First-principles data

| Compound | Space group | Method | Result |
|---|---|---|---|
| Sr3Ti2SnO9 | P-3m1 | DFT (PBEsol) | unit cell volume 184.5 Å³; number of formula units Z 1; volume per atom 12.30 Å³ |
| NiAgBi4 | P4/mmm | OFR2 | unit cell volume (Z = 1) 155.6 Å³; volume per atom 25.93 Å³ |
| ScRuH3 | Pm-3m | r²SCAN+rVV10 | unit-cell volume 42.90 Å³; number of atoms in the cell 5; volume per atom 8.580 Å³ |
| TiNbB4 | P6/mmm | r2SCAN meta-GGA | cell volume 53.16 Å³; number of atoms in the cell 6 |
| MgTlAsCl6 | P312 | PET-OMat-S (machine-learned potential) | unit cell volume 270.1 Å³; number of formula units Z 1 |
| BaPuO3 | Pnma | r²SCAN+rVV10 | volume of the conventional unit cell (Z = 4) 332.8 Å³ |
| Ce3CoC4 | P-1 | r2SCAN meta-GGA | conventional cell volume (Z = 1) 125.9 Å³; volume per atom 15.74 Å³ |
| Ti3Ga | Pm-3n | AM05 | volume of the unit cell 125.5 Å³; number of formula units Z 2 |
| Ta6NbPd | Cmmm | r2SCAN meta-GGA | unit-cell volume (16 atoms) 279.7 Å³ |
| NiS2 | P63mc | rVV10 | unit cell volume (6 atoms) 100.8 Å³; volume per atom 16.79 Å³ |
| Ba2MgS3 | P-3m1 | PET-OMat-S (machine-learned potential) | cell volume V 166.8 Å³; number of atoms in the cell 6; volume per atom 27.80 Å³ |
| YTaGe | P4/nmm | SevenNet-0 (machine-learned potential) | cell volume (6 atoms) 127.4 Å³ |
| Ce2BiN | P4/nmm | r²SCAN+rVV10 | cell volume V 206.7 Å³; number of atoms in the cell 8 |
| In2Pd4SnSbBi2 | Cm | optB88-vdW | unit cell volume 476.8 Å³; number of atoms in the cell 20; volume per atom 23.84 Å³ |
| FePt2Cd | P4/mmm | PET-OMat-S (machine-learned potential) | conventional cell volume (4 atoms) 63.23 Å³ |
| Ca3Hf2O7 | Ccce | r2SCAN meta-GGA | unit-cell volume (Z = 4) 646.1 Å³; volume per atom 13.46 Å³ |
| Sr2Rh3Pd | R-3m | DFT (PBEsol) | conventional cell volume (hexagonal axes) 336.1 Å³; number of formula units Z 3; volume per atom 18.67 Å³ |
| La4Ni6Pt2SiGe7 | I-42m | HSE06 hybrid DFT | unit-cell volume 693.3 Å³; number of atoms in the cell 40 |
| Nb3Pd2 | I4/mmm | r2SCAN meta-GGA | cell volume (Z = 2) 165.4 Å³; volume per atom 16.54 Å³ |
| Si2GeC | P3m1 | GFN1-xTB (tight binding) | unit cell volume 66.46 Å³; number of formula units Z 1; volume per atom 16.62 Å³ |
| CsIO3 | R3m | rev-vdW-DF2 | cell volume V (hexagonal axes, Z = 3) 300.6 Å³; volume per atom 20.04 Å³ |
| Cd3Sn3Se5Te | P3m1 | DFT (PBEsol) | volume of the unit cell (12 atoms) 390.6 Å³ |
| orthorhombic SiS2 | - | r²SCAN+rVV10 | unit cell volume 292.0 Å³; number of formula units Z 4 |
| Ga3N2P | Cmc21 | HSE06 hybrid DFT | unit cell volume 332.6 Å³; number of atoms in the cell 24 |